LiRbS (space group P4/nmm, tetragonal) / DFT-r2SCAN / volume of the conventional unit cell: 141.3 Å³ / number of formula units Z: 2
cuprite Cu2O / DFT-HSE06 / unit cell volume (Z = 2): 78.48 Å³
B6As (space group R-3m, rhombohedral) / DFT (LDA) / volume of the unit cell (hexagonal axes, 42 atoms): 375.4 Å³ / volume per atom: 8.939 Å³
BaTe2F10 (space group C2/c, monoclinic) / HSE06+D3 / unit cell volume: 785.7 Å³ / number of atoms in the cell: 52 / volume per atom: 15.11 Å³
Sr2Ba2NaSiS4 (space group P-4, tetragonal) / DFT-r2SCAN / cell volume: 1174 Å³ / number of formula units Z: 4 / volume per atom: 29.35 Å³
ZnMgTe2 (space group R-3m, rhombohedral) / DFT-PBE / cell volume V (hexagonal axes, 12 atoms): 305.6 Å³
NaBBr4 (space group Cmcm, orthorhombic) / PBE+D3(BJ) (remark: doubtful: it relaxed to a cell whose proportions differ from the given one's by over 8%) / conventional cell volume (Z = 4): 684.7 Å³ / volume per atom: 28.53 Å³
InSbSe (space group Pbam) / r2SCANh / cell volume V (Z = 8): 762.2 Å³
Ni3Si (space group Fm-3m, cubic) / HISS / conventional cell volume (Z = 4): 164.7 Å³
C8H24Al2N2 (space group P2_1/c, monoclinic) / PET-OMat-S+D3(BJ) (machine-learned potential) / cell volume: 638.3 Å³ / number of formula units Z: 2
Si3P4 (space group Fd-3m, cubic) / DFT-PBEsol / unit cell volume (56 atoms): 945.2 Å³ / volume per atom: 16.88 Å³
zinc-blende InN / SCAN0 / volume of the conventional unit cell (Z = 4): 121.7 Å³